Simulation summary

With r²SCAN+rVV10, we obtain for La₃YSe₄ (Cmmm, No. 65) an E_above_hull of 11 meV per atom, a cohesive energy of 5.69 eV/atom, a DOS at the Fermi level of 0.57 per eV per atom, a bare Sommerfeld coefficient of 10.80 mJ/(mol K²) and a mass per unit volume of 6.32 g/cm³.
With r2SCAN, we obtain for Mg₃Ni₂In₄ (C2/m, No. 12) an E_above_hull of 77 meV per atom, a cohesive energy of 2.78 eV/atom, a DOS at the Fermi level of 0.40 per eV per atom, a bare Sommerfeld coefficient of 8.37 mJ/(mol K²) and a mass per unit volume of 5.99 g/cm³.
Calculations on CaFeO₃ (Pnma, No. 62) with r2SCAN yield an E_above_hull of 0.0 meV per atom, a cohesive energy of 5.33 eV/atom, a DOS at the Fermi level of 0.18 per eV per atom, a bare Sommerfeld coefficient of 2.15 mJ/(mol K²) and a mass per unit volume of 4.54 g/cm³.
With r2SCAN, we obtain for Ti₂VAl₂ (Amm2, No. 38) an E_above_hull of 84 meV per atom, a cohesive energy of 4.54 eV/atom, a DOS at the Fermi level of 0.54 per eV per atom, a bare Sommerfeld coefficient of 6.35 mJ/(mol K²) and a mass per unit volume of 4.27 g/cm³.